- Zr4S2Se5Te in P3m1: r2SCAN+D3(BJ) unit cell volume 305.0 Å³, number of formula units Z 1
- CdCaNaP in F-43m: LDA unit cell volume 339.3 Å³, number of formula units Z 4, volume per atom 21.21 Å³